Formula, Symmetry, Theory, Result
Ba2KBr5, No. 71, r2SCAN+rVV10, "hole effective mass along the a axis 6.8 m_e; b-axis hole mass mh,b 18 m_e; c-axis hole mass mh,c 26 m_e"
AuHoBaTe3, No. 63, r2SCAN+rVV10, "hole effective mass along the a axis 0.18 m_e; c-axis hole mass mh,c 0.69 m_e; b-axis hole mass mh,b 0.87 m_e"
ReKF8, No. 129, r2SCAN, hole effective mass in the ab plane 12 m_e
CaSnC2O6, No. 148, r2SCAN, "hole effective mass in the ab plane 4.0 m_e; c-axis hole mass mh,c 6.6 m_e"
Sr2GaAlSe5, Cmc21, r2SCAN+rVV10, "hole effective mass along the a axis 0.46 m_e; c-axis hole mass mh,c 1.3 m_e; b-axis hole mass mh,b 2.5 m_e"
Ti3SeCl7, No. 143, r2SCAN+U+rVV10, "hole effective mass in the ab plane 5.0 m_e; c-axis hole mass mh,c 31 m_e"
YLaO2Te, No. 107, r2SCAN, "hole effective mass in the ab plane 0.38 m_e; c-axis hole mass mh,c 3.7 m_e"
silver tetrathioarsenate, No. 31, r2SCAN, "hole effective mass along the a axis 0.52 m_e; b-axis hole mass mh,b 1.7 m_e; c-axis hole mass mh,c 3.0 m_e"
BiYO4, No. 13, r2SCAN, "hole mass 41° off the c-axis 1.7 m_e; hole effective mass mh* at 41° from the (100) normal 3.8 m_e; b-axis hole mass mh,b 12 m_e"
V6Mg2Cu4O21, No. 1, r2SCAN, hole effective mass at 11° from the a axis 13 m_e; effective mass of holes at 12° to the ac-plane normal 21 m_e
BiSm3Na4Se8, No. 166, r2SCAN+rVV10, "hole effective mass in the ab plane 0.89 m_e; c-axis hole mass mh,c 2.1 m_e"
TiSiTe6, No. 12, r2SCAN+rVV10, "hole mass 4° off the c-axis 0.22 m_e; b-axis hole mass mh,b 0.26 m_e; hole effective mass mh* at 4° from the (100) normal 3.1 m_e"
C14H8N4S2, P21/c, r2SCAN+rVV10, "hole effective mass along the a axis 0.69 m_e; mh* (⊥ ab plane) 26 m_e; b-axis hole mass mh,b 35 m_e"
SnPtSe4, No. 10, r2SCAN+rVV10, "hole mass 4° off the c-axis 0.20 m_e; hole effective mass mh* at 4° from the (100) normal 1.1 m_e; b-axis hole mass mh,b 1.7 m_e"
Al2MnSe2S2, No. 5, r2SCAN, "hole mass 19° off the c-axis 2.7 m_e; b-axis hole mass mh,b 3.5 m_e; hole effective mass mh* at 19° from the (100) normal 5.2 m_e"
Rb3Mg2CdF9, P-3m1, r2SCAN, "hole effective mass in the ab plane 5.7 m_e; c-axis hole mass mh,c 18 m_e"